Simulation summary

Within HSE06, Fe3B2O6 [Pnnm, orthorhombic] is found to have a unit cell volume (Z = 2) of 217.4 Å³.

Within rigid-ion Morse (force field), Ti2SnO6 [C2, monoclinic] (remark: doubtful) is found to have a unit cell volume of 372.7 Å³ and a number of atoms in the cell of 18.

La2Pt4InSi3 [P-4m2] was studied in PBEsol, where its unit cell volume (Z = 1) equals 189.1 Å³.

PbHg2I6 [C2/m] was studied in r2SCAN+rVV10, where its unit cell volume (18 atoms) equals 711.9 Å³ and its volume per atom equals 39.55 Å³.

B20 MnSi [P213] was studied in PBE, where its unit cell volume equals 92.86 Å³, its number of atoms in the cell equals 8 and its volume per atom equals 11.61 Å³.

Within r2SCAN, Ni9Si16 [Fm-3m, cubic] is found to have a unit cell volume of 1273 Å³ and a number of atoms in the cell of 100.

RbZn4P2Bi [R-3m, rhombohedral] was studied in PBEsol, where its unit cell volume (hexagonal axes, 24 atoms) equals 548.4 Å³.

Within PBEsol, Al4CuRu [Cmmm, orthorhombic] is found to have a unit cell volume (12 atoms) of 166.9 Å³.

Within PBEsol, calcite-type GaBO3 is found to have a unit cell volume (hexagonal axes) of 258.6 Å³ and a number of formula units Z of 6.

CdSb2 [Pna21] was studied in r2SCAN+rVV10, where its unit cell volume (Z = 4) equals 424.6 Å³.

Pr2C2Te [C2/c, monoclinic] was studied in HSE06, where its unit cell volume equals 457.4 Å³, its number of formula units Z equals 4 and its volume per atom equals 22.87 Å³.

Within PBEsol, In2AlAg3Zr6 [Cmmm, orthorhombic] is found to have a unit cell volume of 472.9 Å³ and a number of atoms in the cell of 24.

Fe5NiPt2 [P-4m2] was studied in r2SCAN, where its unit cell volume equals 104.5 Å³ and its number of formula units Z equals 1.

Within PBEsol, CoMnC2O6 [R-3, rhombohedral] is found to have a unit cell volume (hexagonal axes) of 284.4 Å³, a number of atoms in the cell of 30 and a volume per atom of 9.479 Å³.

Ge2STe [R-3m] was studied in PET-OMAD-S (machine-learned potential), where its unit cell volume (hexagonal axes) equals 267.6 Å³, its number of formula units Z equals 3 and its volume per atom equals 22.30 Å³.

Within r2SCAN+rVV10, ScRhNiCd [F-43m] is found to have a unit cell volume (16 atoms) of 247.5 Å³.

CuSrSeF [P4/nmm, tetragonal] was studied in HSE06, where its unit cell volume (Z = 2) equals 147.8 Å³.

Within PBEsol, K6MnCl8 [Fm-3m] is found to have a unit cell volume of 1858 Å³ and a number of formula units Z of 4.

Within HSE06+D3, scheelite-type CaSeO4 is found to have a unit cell volume (Z = 4) of 290.4 Å³.

Al4Hg5Ag2Se12 [P21, monoclinic] was studied in r2SCAN+rVV10, where its unit cell volume equals 1213 Å³, its number of formula units Z equals 2 and its volume per atom equals 26.37 Å³.

Within PET-OMAD-S (machine-learned potential), half-Heusler AgMgAs is found to have a unit cell volume of 238.2 Å³ and a number of atoms in the cell of 12.

Within optPBE-vdW, Al2Ni3Mo [P4/mmm, tetragonal] is found to have a unit cell volume (Z = 1) of 75.07 Å³.

NbRhBa2O6 [P-6m2, hexagonal] was studied in r2SCAN, where its unit cell volume (Z = 2) equals 286.2 Å³.

FeIr4Ga3 [P4/mmm] was studied in r2SCAN, where its unit cell volume (Z = 1) equals 110.0 Å³.